crystal  space group  theory  harmonic heat capacity at 298 K by r2SCAN [J/(mol K)]
NaVMoO6  P3  r2SCAN, harmonic, at constant volume  163.8